| compound | symmetry | method | result |
|---|---|---|---|
| zinc-blende GaN | - | CHGNet 0.3.0 (machine-learned potential) | unit cell volume 93.31 Å³; number of atoms in the cell 8 |
| CaScInTeSe<sub>6</sub> | #5 | r2SCAN+rVV10 | unit cell volume 547.4 Å³; number of formula units Z 2; volume per atom 27.37 Å³ |